DFT results

monoclinic HgNaK₂F₆ in #14; DFT-r2SCAN; effective density of valence states at 300 K 7.7e+20 per cm³; distance to the next valence band of its spin 0.00 eV; distance to the valence top of the other spin 0.23 eV
monoclinic MgAg₃F₆ in #14; DFT-r2SCAN; effective density of valence states at 300 K 1.1e+21 per cm³; distance to the next valence band of its spin 0.00 eV; distance to the valence top of the other spin 0.04 eV
NaTl2MnCl6 in I4/m; r2SCAN+U+rVV10; effective density of valence states at 300 K 8.4e+19 per cm³; distance to the next valence band of its spin 0.00 eV; distance to the valence top of the other spin 0.04 eV
monoclinic UCl₃F in #12; r2SCAN+rVV10; effective density of valence states at 300 K 6.6e+20 per cm³; distance to the next valence band of its spin 0.01 eV; distance to the valence top of the other spin 1.58 eV
monoclinic CrLi₃F₆ in #15; r2SCAN+U; effective density of valence states at 300 K 1.1e+21 per cm³; distance to the next valence band of its spin 0.00 eV; distance to the valence top of the other spin 2.14 eV
Ba2YMoO6 in P21/c; r2SCAN+U; effective density of valence states at 300 K 2.5e+20 per cm³; distance to the next valence band of its spin 0.00 eV; distance to the valence top of the other spin 1.68 eV
α-nickel molybdate in #12; r2SCAN+U; effective density of valence states at 300 K 2.3e+20 per cm³; distance to the next valence band of its spin 0.00 eV; distance to the valence top of the other spin 0.34 eV
rhombohedral UHgBr₃ in #148; r2SCAN+rVV10; effective density of valence states at 300 K 2.4e+21 per cm³; distance to the next valence band of its spin 0.00 eV; distance to the valence top of the other spin 1.83 eV
monoclinic CuAg₂CaF₆ in #14; DFT-r2SCAN; effective density of valence states at 300 K 7.8e+20 per cm³; distance to the next valence band of its spin 0.00 eV; distance to the valence top of the other spin 0.35 eV
monoclinic Be₂CuSrF₈ in #12; DFT-r2SCAN; effective density of valence states at 300 K 1.3e+21 per cm³; distance to the next valence band of its spin 0.73 eV; distance to the valence top of the other spin 0.74 eV
RbAgScCl6 in C2; r2SCAN+rVV10; effective density of valence states at 300 K 2.9e+20 per cm³; distance to the next valence band of its spin 0.37 eV; distance to the valence top of the other spin 0.28 eV
rhombohedral RhCuLa₂O₆ in #148; DFT-r2SCAN; effective density of valence states at 300 K 1.4e+20 per cm³; distance to the next valence band of its spin 0.29 eV; distance to the valence top of the other spin 0.25 eV
monoclinic C₉H₁₅GdO₁₂ in #9; r2SCAN+rVV10; effective density of valence states at 300 K 3.7e+20 per cm³; distance to the next valence band of its spin 0.16 eV; distance to the valence top of the other spin 0.00 eV
monoclinic vanadium borate (VBO₃) in #11; r2SCAN+U; effective density of valence states at 300 K 1e+21 per cm³; distance to the next valence band of its spin 0.00 eV; distance to the valence top of the other spin 1.62 eV
monoclinic CrP₂O₇ in #14; r2SCAN+U; effective density of valence states at 300 K 2.4e+20 per cm³; distance to the next valence band of its spin 0.00 eV; distance to the valence top of the other spin 0.68 eV
Na3ScNp2S6 in C2/m; DFT-r2SCAN; effective density of valence states at 300 K 5.6e+19 per cm³; distance to the next valence band of its spin 0.00 eV; distance to the valence top of the other spin 2.11 eV
triclinic Ti₃Mn₅Ca₃Sr₅O₂₄ in #1; r2SCAN+U; effective density of valence states at 300 K 1.9e+20 per cm³; distance to the next valence band of its spin 0.00 eV; distance to the valence top of the other spin 0.02 eV